Simulation summary

| Crystal | Symmetry | Theory | Result |
|---|---|---|---|
| SrCu | Pnma | r2SCAN meta-GGA | unit cell volume 226.1 Å³; number of atoms in the cell 8 |
| tetragonal intermetallic SrCuBi | I41md | r²SCAN+D3(BJ) | volume of the conventional unit cell 328.5 Å³; number of atoms in the cell 12 |
| CaMgTl2Al | I-4m2 | r2SCAN meta-GGA | unit cell volume 254.6 Å³; number of formula units Z 2 |
| cubic tantalum boride TaB12 | Fm-3m | BEEF-vdW | unit cell volume (Z = 4) 394.9 Å³; volume per atom 7.594 Å³ |
| orthorhombic intermetallic Cu5Al | Amm2 | r2SCAN meta-GGA | cell volume V 142.9 Å³; number of formula units Z 2 |
| rhombohedral Zr4N4SCl2 | R-3m | r²SCAN+D4 | unit cell volume (hexagonal axes) 532.3 Å³; number of atoms in the cell 33 |
| trigonal cesium lithium tin chloride CsLiSnCl6 | P312 | r²SCAN+D3(BJ) | cell volume (9 atoms) 283.2 Å³ |
| trigonal K3H2Cl | P-3m1 | r2SCAN meta-GGA | cell volume V (6 atoms) 154.5 Å³ |
| trigonal TlGeTeO6 | P312 | r²SCAN+rVV10 | unit-cell volume (18 atoms) 243.7 Å³ |
| hexagonal potassium hafnium hydride K2HfH6 | P-62m | PET-OMAD-S (machine-learned potential) | unit-cell volume (9 atoms) 109.8 Å³ |
| rhombohedral Ga3O7P | R3m | HSE06 hybrid DFT | volume of the unit cell (hexagonal axes, Z = 3) 366.0 Å³ |
| L12 La3In | Pm-3m | DFT (PBE) | unit-cell volume (Z = 1) 131.0 Å³ |
| tetragonal Al5NiSi2P8 | I-4m2 | DFT (PBEsol) | unit cell volume 611.5 Å³; number of formula units Z 2; volume per atom 19.11 Å³ |
| monoclinic FeTiZr3Hf2Se2 | Cm | r2SCAN meta-GGA | unit cell volume (Z = 4) 668.6 Å³; volume per atom 18.57 Å³ |
| Eu4Cd2TlPb | P4/mmm | r2SCAN meta-GGA | unit-cell volume (8 atoms) 245.5 Å³; volume per atom 30.69 Å³ |
| orthorhombic cesium copper cadmium sulfide CsCuCdS2 | Cmme | r²SCAN+rVV10 | unit cell volume (Z = 4) 525.5 Å³ |
| Zr16Cd5Ga5N8 | R3m | r2SCAN meta-GGA | conventional cell volume (hexagonal axes) 3450 Å³; number of atoms in the cell 204 |
| rhombohedral Bi4Te5S | R-3m | rev-vdW-DF2 | unit cell volume (hexagonal axes, 30 atoms) 999.6 Å³ |
| orthorhombic yttrium tin silicide Y5Sn2Si2 | Cmce | r2SCAN meta-GGA | volume of the unit cell 938.5 Å³; number of atoms in the cell 36 |
| orthorhombic Zr2CSi | Pmc21 | MACE-MPA-0 (machine-learned potential) | unit-cell volume 117.5 Å³; number of atoms in the cell 8 |
| triclinic HgCr2P4O14 | P-1 | r²SCAN+U | cell volume V 251.8 Å³; number of formula units Z 1; volume per atom 11.99 Å³ |
| SrNi3B | Imma | r²SCAN+rVV10 | conventional cell volume (20 atoms) 289.4 Å³; volume per atom 14.47 Å³ |
| orthorhombic intermetallic Ca8Zn6CdIn | Cmmm | PET-OMat-S (machine-learned potential) | cell volume V (Z = 2) 831.9 Å³ |
| TaCd12 | Im-3 | DFT (PBEsol) | cell volume V 546.4 Å³; number of atoms in the cell 26 |